Calculated properties

When C5H4O3 in P212121 is calculated with r²SCAN+rVV10 shifted to the HSE06 gap, the long-wavelength limit of the optical refractive index n∞ is 1.66, the optical dielectric constant is 2.77, the refractive index at 589 nm is 1.69, the birefringence in the long-wavelength limit is 0.092, the 589 nm birefringence is 0.089 and the Vd is 31.
We ran r²SCAN+U on PdCuP2O7 in C2, #5 and found that its volume per atom is 12.0 Å³/atom.
When Fe6ZrYB4 in Pmmm, #47 is calculated with r2SCAN, the bulk modulus is 191 GPa.
We ran PBEsol on CrMnF6 in R-3 and found that its magnetization M is 0.13 μB per atom.
When Pt2LuSi in Pnma, #62 is calculated with r2SCAN, the principal EFG component Vzz at the Lu site is -10.6 ×10²¹ V/m², the asymmetry parameter η of the Lu EFG tensor is 0.41, the Lu quadrupolar coupling constant CQ (absolute value) is 893 MHz, the highest nuclear quadrupole resonance frequency of lutetium is 188 MHz and the principal EFG component Vzz at the Si site is 1.63 ×10²¹ V/m².
When Ga2TiSc in P4/mmm, #123 is calculated with r2SCAN, the L* is 76, the a* value is 0.00, the colour coordinate b* is 2 and the CIELAB chroma is 2.
When CaSr3S4 in Cmmm, #65 is calculated with PBEsol, the volume per atom is 25.5 Å³/atom.
When Na4Sn4C6O12F6 in P-1, #2 is calculated with r2SCAN, the hole mass mh at 8 degrees from [110] is 1.2 m₀ and the valence-band hole effective mass at an angle of 25° to the reciprocal axis a* is 5.7 m₀.